Calculated properties

[r²SCAN] BaCa2PdO5 in Immm: absorptive part of the interband relative permittivity at 3 eV = 2.4, absorptive part of the interband relative permittivity at 5 eV = 5.8
[r²SCAN] ScCo2Al in P4/mmm: absorptive part of the interband relative permittivity at 3 eV = 14, absorptive part of the interband relative permittivity at 5 eV = 11
[r2SCAN+rVV10] Y8Ga3Te4Se in R-3m: absorptive part of the interband relative permittivity at 0.5 eV = 45, absorptive part of the interband relative permittivity at 0.75 eV = 26, absorptive part of the interband relative permittivity at 1 eV = 20, absorptive part of the interband relative permittivity at 1.25 eV = 14, absorptive part of the interband relative permittivity at 1.5 eV = 11, absorptive part of the interband relative permittivity at 2 eV = 8.4
[r²SCAN] Ti4InAlN2 in P-6m2: absorptive part of the interband relative permittivity at 0.5 eV = 34, absorptive part of the interband relative permittivity at 0.75 eV = 30, absorptive part of the interband relative permittivity at 1 eV = 32, absorptive part of the interband relative permittivity at 1.25 eV = 26, absorptive part of the interband relative permittivity at 1.5 eV = 20, absorptive part of the interband relative permittivity at 2 eV = 20
[r²SCAN] La5AgSn2 in I4/mmm: absorptive part of the interband relative permittivity at 0.5 eV = 102, absorptive part of the interband relative permittivity at 0.75 eV = 46, absorptive part of the interband relative permittivity at 1 eV = 34, absorptive part of the interband relative permittivity at 1.25 eV = 29, absorptive part of the interband relative permittivity at 1.5 eV = 25, absorptive part of the interband relative permittivity at 2 eV = 18
[r²SCAN] VMo5 in Cmmm: absorptive part of the interband relative permittivity at 0.5 eV = 38, absorptive part of the interband relative permittivity at 0.75 eV = 24, absorptive part of the interband relative permittivity at 1 eV = 31, absorptive part of the interband relative permittivity at 1.25 eV = 35, absorptive part of the interband relative permittivity at 1.5 eV = 36, absorptive part of the interband relative permittivity at 2 eV = 28
[r²SCAN] Zr5SbP2 in I4/mcm: absorptive part of the interband relative permittivity at 3 eV = 11, absorptive part of the interband relative permittivity at 5 eV = 11
[r²SCAN] ordered Sr0.5Ca2.5Zn2 in P4/mmm: absorptive part of the interband relative permittivity at 0.5 eV = 52, absorptive part of the interband relative permittivity at 0.75 eV = 24, absorptive part of the interband relative permittivity at 1 eV = 12, absorptive part of the interband relative permittivity at 1.25 eV = 8.1, absorptive part of the interband relative permittivity at 1.5 eV = 12, absorptive part of the interband relative permittivity at 2 eV = 6.1
[r²SCAN] Ba3PdAu3 in Imm2: absorptive part of the interband relative permittivity at 3 eV = 7.1, absorptive part of the interband relative permittivity at 5 eV = 4.8
[r2SCAN+rVV10] ordered Sr1.5Ca0.5Sb in Immm: absorptive part of the interband relative permittivity at 0.5 eV = 3.8, absorptive part of the interband relative permittivity at 0.75 eV = 3.2, absorptive part of the interband relative permittivity at 1 eV = 3.2, absorptive part of the interband relative permittivity at 1.25 eV = 4.1, absorptive part of the interband relative permittivity at 1.5 eV = 4.8, absorptive part of the interband relative permittivity at 2 eV = 3.5
[r²SCAN] BaMg4 in I4/mmm: absorptive part of the interband relative permittivity at 3 eV = 5.3, absorptive part of the interband relative permittivity at 5 eV = 1.7
[r²SCAN] Sc2Zn6Si3 in P-62m: absorptive part of the interband relative permittivity at 3 eV = 20, absorptive part of the interband relative permittivity at 5 eV = 11
[r²SCAN] Ta3VMn2 in P4/mmm: absorptive part of the interband relative permittivity at 0.5 eV = 42, absorptive part of the interband relative permittivity at 0.75 eV = 33, absorptive part of the interband relative permittivity at 1 eV = 35, absorptive part of the interband relative permittivity at 1.25 eV = 35, absorptive part of the interband relative permittivity at 1.5 eV = 28, absorptive part of the interband relative permittivity at 2 eV = 26
[r²SCAN] BaPdIn4 in Cmcm: absorptive part of the interband relative permittivity at 0.5 eV = 97, absorptive part of the interband relative permittivity at 0.75 eV = 58, absorptive part of the interband relative permittivity at 1 eV = 47, absorptive part of the interband relative permittivity at 1.25 eV = 39, absorptive part of the interband relative permittivity at 1.5 eV = 29, absorptive part of the interband relative permittivity at 2 eV = 15
[r²SCAN] RuIrB2 in P-6m2: absorptive part of the interband relative permittivity at 0.5 eV = 7.7, absorptive part of the interband relative permittivity at 0.75 eV = 21, absorptive part of the interband relative permittivity at 1 eV = 16, absorptive part of the interband relative permittivity at 1.25 eV = 10, absorptive part of the interband relative permittivity at 1.5 eV = 10, absorptive part of the interband relative permittivity at 2 eV = 12
[r²SCAN] Ni3IrGe2 in Pmc2_1: absorptive part of the interband relative permittivity at 0.5 eV = 55, absorptive part of the interband relative permittivity at 0.75 eV = 52, absorptive part of the interband relative permittivity at 1 eV = 42, absorptive part of the interband relative permittivity at 1.25 eV = 36, absorptive part of the interband relative permittivity at 1.5 eV = 28, absorptive part of the interband relative permittivity at 2 eV = 20